DFT results

## rhombohedral SrS₂O₆ (strontium dithionate) [R3, no. 146], 2D sheet, 2L
SevenNet-0+D3(BJ) (machine-learned potential) results
cleavage energy: 0.11 J/m2

## AcFBrI [R3m], sheet, 1 layer
r²SCAN+D3(BJ) results
cleavage energy: 0.18 J/m2

## NbSn2PtS8 [P2/m], sheet, 1 layer
r²SCAN+D3(BJ)+SOC results
cleavage energy: 0.33 J/m2

## rhombohedral MoSSe [R3m, no. 160], 2D sheet, 2L
r²SCAN+D3(BJ) results
cleavage energy: 0.47 J/m2

## monoclinic Sn₃GeS₄Se₄ [Pm, no. 6], 2D sheet, 2L
rVV10 results
cleavage energy: 0.39 J/m2

## monoclinic MoReS₃Se [P2/m, no. 10], 2D sheet, 4L
rVV10 results
cleavage energy: 0.54 J/m2

## trigonal TiP₂O₆F₂ [P3̄m1, no. 164], 2D sheet, 2L
rVV10 results
cleavage energy: 0.30 J/m2

## monoclinic VPt₂SSe₅ [Cm, no. 8], 2D sheet, 2L
r²SCAN+D3(BJ) results
cleavage energy: 0.45 J/m2

## monoclinic AsSBr [P2₁/m, no. 11], 2D sheet, layer number N = 1
PET-OMAD-S+D3(BJ) (machine-learned potential) results
cleavage energy: 0.38 J/m2

## rhombohedral Ti₂PSe₂ [R3̄m, no. 166], 2D sheet, 3L
r²SCAN+D3(BJ) results
cleavage energy: 0.51 J/m2

## AuPS2 [Pm], sheet, 1 layer
PET-OMat-S+D3(BJ) (machine-learned potential) results
cleavage energy: 0.43 J/m2

## MgB2F8 [C2/m], sheet, 2 layers
r²SCAN+D3(BJ) results
remark: doubtful
cleavage energy: 0.30 J/m2

## monoclinic Mo₃S₅Te [Cm, no. 8], 2D sheet, 2L
MACE-MPA-0+D3(BJ) (machine-learned potential) results
cleavage energy: 0.51 J/m2

## monoclinic Sb₆Se₄Te₅ [C2/m, no. 12], 2D sheet, layer number N = 1
MACE-MPA-0+D3(BJ) (machine-learned potential) results
cleavage energy: 0.43 J/m2

## monoclinic In₃Ga₃S₂Te₄ [Cm, no. 8], 2D sheet, layer number N = 1
rVV10 results
cleavage energy: 0.32 J/m2

## orthorhombic TaMoSe₄ [Pmma, no. 51], 2D sheet, 3L
r²SCAN+D3(BJ) results
cleavage energy: 0.49 J/m2